Simulation summary

PBEsol predicts that Mg$_2$Cd$_5$Te$_7$ (R3m) has a unit-cell volume (hexagonal axes) of 1425 Å³ and a number of formula units Z of 3.
PET-OMat-S (machine-learned potential) predicts that rock-salt CaS (Fm-3m) has a unit-cell volume of 186.8 Å³ and a number of atoms in the cell of 8.
r2SCAN+D4 gives LuSBr (Pmmn) a volume of the conventional unit cell of 169.3 Å³, a number of atoms in the cell of 6 and a volume per atom of 28.21 Å³.
r2SCAN+rVV10 gives Hf$_3$Se$_2$S (P$\bar{6}$2m) a conventional cell volume (6 atoms) of 110.5 Å³ and a volume per atom of 18.41 Å³.
PBEsol gives InGaAlAs$_3$ (P3m1) a cell volume V (Z = 1) of 147.3 Å³.
PBE+rVV10L predicts that antiperovskite Ni$_3$InN has a volume of the unit cell of 57.64 Å³, a number of atoms in the cell of 5 and a volume per atom of 11.53 Å³.
vdW-DF3-opt2 gives LiNiPO4 (Pnma) a cell volume V (Z = 4) of 273.0 Å³.
PBEsol predicts that rock-salt strontium oxide (Fm$\bar{3}$m) has a cell volume (8 atoms) of 135.3 Å³.
PBEsol0 gives Na$_3$MoO$_3$F$_3$ (R3) a cell volume (hexagonal axes, 30 atoms) of 390.0 Å³.
PBE+U predicts that BaLuV2O6 (Cmmm) has a cell volume V of 480.8 Å³ and a number of formula units Z of 4.
r2SCAN+U predicts that Mg5O2(AsO4)2 (P-1) has a conventional cell volume (34 atoms) of 404.9 Å³.
PBEsol predicts that UNiSn$_2$ (P4/nmm) (remark: not the ground state) has a volume of the conventional unit cell of 163.8 Å³, a number of atoms in the cell of 8 and a volume per atom of 20.47 Å³.
r2SCAN+rVV10 gives Ba$_2$CdO$_2$Br$_2$ (C2/m) a unit-cell volume of 356.0 Å³ and a number of atoms in the cell of 14.
PET-OMat-S (machine-learned potential) predicts that MoTaW$_2$ (Cmm2) has a unit cell volume of 132.1 Å³ and a number of atoms in the cell of 8.
PBEsol predicts that Nb$_2$Ir$_2$GaBi (I$\bar{4}$2d) has a unit cell volume of 461.6 Å³ and a number of atoms in the cell of 24.
PBEsol gives BaLa$_5$S$_8$ (I$\bar{4}$) a volume of the conventional unit cell of 659.7 Å³ and a number of formula units Z of 2.